1. AgPN₂ [I4̄2d, #122]: r2SCAN with independent particles and HSE06's gap Abbe coefficient 34.4, variation of the optical absorption onset with polarisation 0.15 eV, electronic contribution to the relative permittivity at the independent-particle level 5.05, theoretical maximum solar cell efficiency for a film 500 nm thick 0.0 %, absorption coefficient at 589 nm 0.00 per μm